Computed values

With r2SCAN, we obtain for Sc6CN2 (space group C2/m) an electron count per formula unit in the interstitial region of 1.92.